Calculations on BeSO$_{4}$ (Cc) with r²SCAN yield a clamped-ion permittivity ε$_{∞}$ computed with the r2SCAN functional of 2.26.

With r²SCAN, we obtain for InI (Fm$\bar{3}$m) a clamped-ion permittivity ε$_{∞}$ computed with the r2SCAN functional of 6.96. When InI (Cmcm) is measured, the electronic permittivity is 7.7.

With r²SCAN, we obtain for In$_{2}$MgF$_{4}$ (I4/mmm) a clamped-ion permittivity ε$_{∞}$ computed with the r2SCAN functional of 4.09.

With r²SCAN, we obtain for KRbO (Pnma) a clamped-ion permittivity ε$_{∞}$ computed with the r2SCAN functional of 3.20.

With r²SCAN, we obtain for S$_{2}$O$_{7}$I$_{3}$Cl$_{3}$ (P1) a clamped-ion permittivity ε$_{∞}$ computed with the r2SCAN functional of 3.48.

Calculations on ScBeON (P3m1) with r²SCAN yield a clamped-ion permittivity ε$_{∞}$ computed with the r2SCAN functional of 5.22.

Calculations on LiCs$_{2}$PS$_{4}$ (Cmc2$_{1}$) with r²SCAN yield a clamped-ion permittivity ε$_{∞}$ computed with the r2SCAN functional of 3.48.

Calculations on HgSrO$_{2}$ (R$\bar{3}$m) with r²SCAN yield a clamped-ion permittivity ε$_{∞}$ computed with the r2SCAN functional of 3.57.

With r²SCAN, we obtain for CsSb$_{3}$O$_{4}$I$_{2}$ (P1) a clamped-ion permittivity ε$_{∞}$ computed with the r2SCAN functional of 4.60.

Calculations on PbICl (Pnma) with r²SCAN yield a clamped-ion permittivity ε$_{∞}$ computed with the r2SCAN functional of 6.62.

Calculations on Mg(N3)2 (P2/m) with r²SCAN yield a clamped-ion permittivity ε$_{∞}$ computed with the r2SCAN functional of 2.53.

With r²SCAN, we obtain for coesite (SiO$_{2}$) a clamped-ion permittivity ε$_{∞}$ computed with the r2SCAN functional of 2.54. Measurements on SiO2 (α-quartz, P3121) find an electronic permittivity of 2.4.

Calculations on CaHSeI (Ima2) with r²SCAN yield a clamped-ion permittivity ε$_{∞}$ computed with the r2SCAN functional of 3.61.

Calculations on BaTl$_{4}$SBr$_{4}$ (I4/m) with r²SCAN yield a clamped-ion permittivity ε$_{∞}$ computed with the r2SCAN functional of 4.51.

With r²SCAN, we obtain for Li2CaHfF8 (I-4) a clamped-ion permittivity ε$_{∞}$ computed with the r2SCAN functional of 2.24.

With r²SCAN, we obtain for LiGeSbTe$_{3}$ (P3m1) a clamped-ion permittivity ε$_{∞}$ computed with the r2SCAN functional of 24.33.

Calculations on PbBrCl$_{3}$ (P$\bar{1}$) with r²SCAN yield a clamped-ion permittivity ε$_{∞}$ computed with the r2SCAN functional of 4.59.

Calculations on LaCaNaF$_{6}$ (P3) with r²SCAN yield a clamped-ion permittivity ε$_{∞}$ computed with the r2SCAN functional of 2.35.

With r²SCAN, we obtain for Zn$_{5}$CdSr$_{3}$O$_{9}$ (Cc) a clamped-ion permittivity ε$_{∞}$ computed with the r2SCAN functional of 3.90.

Calculations on Pb$_{3}$Zn$_{3}$WO$_{14}$P$_{2}$ (P321) with r²SCAN yield a clamped-ion permittivity ε$_{∞}$ computed with the r2SCAN functional of 3.97.

With r²SCAN, we obtain for Li5H4F (R3m) a clamped-ion permittivity ε$_{∞}$ computed with the r2SCAN functional of 2.73.

With r²SCAN, we obtain for ordered Hf$_{0.5}$Ti$_{0.5}$NCl (P2$_{1}$/m) a clamped-ion permittivity ε$_{∞}$ computed with the r2SCAN functional of 5.69.

Calculations on Al$_{2}$AuAgTe$_{4}$ (I$\bar{4}$) with r²SCAN yield a clamped-ion permittivity ε$_{∞}$ computed with the r2SCAN functional of 8.87.

Calculations on 1T-ZrSe$_{2}$ with r²SCAN yield a clamped-ion permittivity ε$_{∞}$ computed with the r2SCAN functional of 9.79.

Calculations on BiBa$_{2}$H (P4/nmm) with r²SCAN yield a clamped-ion permittivity ε$_{∞}$ computed with the r2SCAN functional of 8.91.

With r²SCAN, we obtain for BiRbCl$_{2}$F$_{2}$ (Cmcm) a clamped-ion permittivity ε$_{∞}$ computed with the r2SCAN functional of 3.24.

Calculations on InSbO4 (I41md) with r²SCAN yield a clamped-ion permittivity ε$_{∞}$ computed with the r2SCAN functional of 4.23.

Calculations on Cs2LiAlP2 (Ibam) with r²SCAN yield a clamped-ion permittivity ε$_{∞}$ computed with the r2SCAN functional of 5.95.

With r²SCAN, we obtain for Hg$_{2}$LaKSe$_{4}$ (P$\bar{3}$m1) a clamped-ion permittivity ε$_{∞}$ computed with the r2SCAN functional of 7.57.

Calculations on double perovskite GaAgCs$_{2}$Br$_{6}$ with r²SCAN yield a clamped-ion permittivity ε$_{∞}$ computed with the r2SCAN functional of 4.56.

With r²SCAN, we obtain for RbSrCl₃ (rubidium strontium chloride) (P4/mmm, No. 123) a clamped-ion permittivity ε$_{∞}$ computed with the r2SCAN functional of 2.55.

With r²SCAN, we obtain for BaO (F-43m) a clamped-ion permittivity ε$_{∞}$ computed with the r2SCAN functional of 3.54. In experiments on BaO (Fm-3m), the electronic permittivity is 4 (298 K).